First-principles data

Crystal & Symmetry & System & Theory & Remark & Result \\
\hline
PbTaSe₂ & P-6m2, hexagonal & - & r2SCAN meta-GGA & - & ΔH_f -0.77 eV/atom \\
wurtz-stannite AgCd2GaSe4 & Pmn21 & holes & HSE06+SOC & - & thermoelectric power at 600 K and a carrier density of 1e+18 cm⁻³ 589 μV K⁻¹; thermoelectric power at 600 K and a carrier density of 1e+19 cm⁻³ 393 μV K⁻¹; thermoelectric power at 600 K and a carrier density of 1e+20 cm⁻³ 212 μV K⁻¹; thermoelectric power at 600 K and a carrier density of 1e+21 cm⁻³ 77 μV K⁻¹ \\
NpH₂Br₆ & Pnnm, orthorhombic & - & r2SCAN+rVV10 & - & largest magnetic moment from the spin density integrated over an atomic sphere 2.94 Bohr magnetons \\
TbAu₃Al₇ & R-3c, rhombohedral & - & r2SCAN meta-GGA & - & density of states at the Fermi level 0.18 per eV per atom \\
Ca₆Bi₃P & C2/m, monoclinic & - & r2SCAN+rVV10 shifted to the HSE06 gap & - & calculated onset energy in excess of the band gap E_g 0.09 eV; energy at which direct absorption first reaches 10 per micrometre 1.87 eV; α_dir(589 nm) 15 per μm; ideal PCE at 0.5 μm absorber thickness (direct transitions only) 30.3 % \\
rhombohedral NiS(02-21) on half-Heusler LiAlGe(110) & - & - & r2SCAN+rVV10 with HSE06 band edges & this method failed a lab check: a barrier's change between two metals on one substrate & electron barrier height 0.31 eV; hole barrier height 0.02 eV \\
cubic Y₂O₃ & Ia-3, cubic & substitutional sulfur on the oxygen site & HSE06 hybrid DFT & - & trap level E_t − E_v (2+/4+) 1.04 eV; trap depth E_c − E_t (2+/4+) 4.61 eV; trap level E_t − E_v (0/2+) 1.74 eV; trap depth E_c − E_t (0/2+) 3.91 eV \\
ZnSiAsP & I212121 & Al on Zn's site, in the growth that favours it most & r2SCAN with HSE06 band edges & - & E_form (E_F at midgap) 0.32 eV \\
Ag₂Zn₂Mo₃O₁₂ & P1, triclinic & - & r2SCAN shifted to the HSE06 gap & - & principal refractive index at 589 nm (axis inclined 38° to c) 2.13; 589 nm refractive index along an indicatrix axis inclined at 26° to a 2.15; 589 nm refractive index along an indicatrix axis inclined at 23° to b 2.17 \\
tetragonal zircon BiVO₄ & - & - & HSE06 hybrid DFT & - & calculated band gap 3.74 eV \\
Bi₂InS₄I & C2/m, monoclinic & ε_biax = +3% in the (001) plane & r2SCAN meta-GGA & - & energy relative to the unstrained structure 11.58 meV atom⁻¹; avg. in-plane stress (+ = tension) 2.196 GPa \\
RbGa(SeO₄)₂ & C2/m, monoclinic & - & r2SCAN+SOC & - & valence-band spin splitting 0.00 meV; spin-splitting coefficient α_VB 0.00 eV Å; conduction-band spin splitting 0.00 meV; spin-splitting coefficient α_CB 0.00 eV Å \\
HfNiAl₂ & Cmcm, orthorhombic & - & r2SCAN meta-GGA & - & bulk elastic modulus 145 GPa \\
W2Nb & Cmmm & on the lattice of W2Mo & DFT-LDA & - & calculated band gap 0.00 eV \\
rock-salt SnTe & - & -2.25% [001] uniaxial strain & vdW-DF3-opt1 & - & energy relative to the unstrained structure 7.761 meV atom⁻¹; uniaxial stress (tension positive) -3.470 GPa \\
TbTiSi & P4/nmm, tetragonal & - & r2SCAN meta-GGA & - & density of states at the Fermi level 0.41 per eV per atom \\
Ca₂NF & I4₁/amd, tetragonal & - & r2SCAN meta-GGA & - & energy above the ground-state hull 0.0 meV atom⁻¹; cohesive energy per atom 4.72 eV/atom; ρ_calc 3.07 g cm⁻³ \\
MnPd₁₄Sb & P4/mmm, tetragonal & - & r2SCAN meta-GGA & - & DOS at E_F with SOC 0.99 per eV per atom \\
WO₃ & P-42₁m, tetragonal & (001) surface plane, top layer a half layer of O, then W, from the bulk band edges & HSE06 hybrid DFT & - & surface ionisation energy 8.70 eV \\
SrMgBe₂F₈ & C2/m, monoclinic & - & r2SCAN meta-GGA & - & electron effective mass for density of states calculations 0.62 m0; 300 K effective density of conduction-band states N_C 1.2e+19 cm⁻³; ΔE to next CB 1.93 eV; effective mass of a hole (m*_h) 4.1 m0; valence-band density-of-states effective mass 6.6 m0; valence-band effective DOS at 300 K 4.2e+20 cm⁻³ \\
eta-Mn₃N₂ & I4/mmm, tetragonal & - & r2SCAN+DMFT at 600 K, paramagnetic, with an assumed rate for phonons & - & DMFT-calculated specific electrical resistance at 600 K 219 uOhm cm; DMFT Seebeck coefficient at 600 K -14 μV K⁻¹ \\
Ho₅Au₂Sb & I4/mcm, tetragonal & - & r2SCAN meta-GGA & - & absorption cross section per unit volume of a small sphere in water from 400 to 700 nm 24 μm²/μm³; absorption cross section per unit volume of a small sphere in water from 700 to 1350 nm 6.1 μm²/μm³ \\
Ca₂GaSi & Amm2, orthorhombic & - & r2SCAN meta-GGA & - & interband ε_2 at 3 eV 13; interband ε_2 at 5 eV 6.3 \\
CaNi₄Ag & F-43m, cubic & - & r2SCAN meta-GGA & - & real part of the dielectric constant at a wavelength of 633 nm -5.1; ε_2 at 633 nm 20 \\
Ti₃O₅ & C2/m, monoclinic & - & r2SCAN+U with the gap of HSE06, with independent particles & - & optical constant k of the film at 365 nm 0.21; 365 nm refractive index (RI) of the film 2.24 \\
RbBiS₂ & R-3m, rhombohedral & - & r2SCAN+SOC & The undoped crystal's own electrons and holes change the coefficient by 10 μV/K or more up to 10¹⁸ per cm³ at 900 K, and the second set's often at heavier doping and lower temperature too. Those values hang on the gap, and on giving electrons and holes the same relaxation time. r2SCAN usually makes a gap too narrow. HSE06 gives these bands a gap of 1.49 eV & intrinsic a-axis conductivity normalised by the relaxation time τ at 900 K 0.022 ×10¹⁸ per Ω m s; c-axis electrical conductivity per relaxation time σ/τ of the undoped material at 900 K 0.0015 ×10¹⁸ per Ω m s \\
Hf2Ni5Cu2 & C2/m & - & r2SCAN meta-GGA & - & interband ε_2 at 0.5 eV 75; interband ε_2 at 0.75 eV 51; interband ε_2 at 1 eV 43; interband ε_2 at 1.25 eV 42; interband ε_2 at 1.5 eV 36; interband ε_2 at 2 eV 22 \\
TlSn₂Br₆ & C2/m, monoclinic & - & r2SCAN+rVV10 & - & luminous transmittance of a 10 nm thick film 91 %; bandwidth of hyperbolic dispersion 1.73 eV; average interband dielectric loss factor ε″ over the 800–2500 nm band 0.15 \\
NiPdAs & Pnma, orthorhombic & - & r2SCAN meta-GGA & - & absorption cross section per unit volume of a small sphere in water from 400 to 700 nm 18 μm²/μm³; absorption cross section per unit volume of a small sphere in water from 700 to 1350 nm 5.0 μm²/μm³ \\
CuPdGaO₄ & Imma, orthorhombic & - & r2SCAN+U & - & calculated minimum direct energy gap 0.63 eV \\
Hf₂GaC & P6₃/mmc, hexagonal & - & r2SCAN meta-GGA & - & DOS near E_F (about ±0.4 eV) 0.283 states/eV per atom \\
LiCuO & I4/mmm, tetragonal & - & r2SCAN meta-GGA & - & ε_s 7.9 \\